| compound | symmetry | method | RPA contraction [%] |
|---|---|---|---|
| Ca2 O5 Te1 | C2/c | derived from r²SCAN and from the RPA on the volume (on r²SCAN's orbitals) | 0.1 |